r2SCAN+U predicts that Ra2MnTaO6 [I4/mmm] has an electron DOS effective mass of 2.1 mₑ, a conduction band effective density of states Nc at 300 K of 7.6e+19 cm^-3, a CB1–CB2 separation within the CBM spin channel of 1.72 eV, a hole effective mass of 0.89 mₑ, a density-of-states mass md* for holes of 2.3 mₑ and a VB effective density of states at 300 K of 8.8e+19 cm^-3. r²SCAN gives tetragonal As₂LaNi [P4/nmm] an EFG Vzz (La) of -4.91 ×10²¹ V/m², an EFG asymmetry (La) of 0.00, a modulus of the lanthanum nuclear quadrupole coupling e²Qq/h of 24.4 MHz, a La NQR frequency ν_NQR (highest line) of 5.24 MHz, an EFG Vzz (Ni) of 2.01 ×10²¹ V/m² and an EFG asymmetry (Ni) of 0.00. r²SCAN predicts that orthorhombic B₄CoFe₄Mn₃ [Amm2] has an enthalpy of formation of -0.23 eV/atom. r²SCAN predicts that monoclinic CuNb₄Ru₅ [C2/m] has a Debye characteristic temperature from elastic data of 387.0 K.